[r²SCAN+rVV10] cubic TmMg(110)/bixbyite Lu₂O₃(110) stack (remark: this method failed a lab check: work of separation): separation work = 2.17 J m-2
[r²SCAN+rVV10] hexagonal ScB₂(112̄0)/hexagonal Ru(0001) stack, lattice match 2: separation work = 4.64 J m-2, smallest cross-interface atomic separation = 2.10 Å, contact potential difference Φ(ScB₂) − Φ(Ru) = -1.35 eV